DFT results

At the r2SCAN level, amorphous Cu68N32 (remark: a learned potential made the glass; not converged) shows an absolute thermoelectric power at 300 K of 9.0 uV/K.

At the r2SCAN level, Cu58Zr42 glass (remark: a learned potential made the glass; not converged) shows an absolute thermoelectric power at 300 K of 3.9 uV/K.

According to r2SCAN, W68Ta21Si11 glass (remark: a learned potential made the glass; not converged) has an absolute thermoelectric power at 300 K of -0.1 uV/K.

At the r2SCAN level, Ni52Si29Nb19 glass (remark: a learned potential made the glass; not converged) shows an absolute thermoelectric power at 300 K of -0.7 uV/K.